Simulation summary

At the HSE06 level, La2O9Tc3 (space group Pmma) shows a unit-cell volume (Z = 4) of 720.2 Å³. According to r²SCAN+SOC, AuCuLi8 (space group I4_1/a) has a unit-cell volume of 634.7 Å³ and a number of formula units Z of 4.